crystal & symmetry & functional & result \\
\hline
Y6FeSi2S14 & P3 & r2SCAN meta-GGA & theoretical density 3.82 g cm⁻³; ΔE vs. competing phases -10 meV/atom; cohesion energy 5.30 eV/atom \\
lanthanum hafnate (110) [Fd$\bar{3}$m] deposited on CdZnTe$_{2}$(100) [P$\bar{4}$m2] [zincblende (110)] & - & r²SCAN+rVV10 & interfacial work of separation 0.49 J m⁻²; smallest cross-interface atomic separation 1.91 Å; interface dipole potential step ΔV -1.22 eV \\